DFT results

## LiZr2Mo (space group P4/mmm, No. 123)
revTPSS results
remark: doubtful: it relaxed to a cell whose proportions differ from the given one's by over 8%
V/N: 19.0 A^3/atom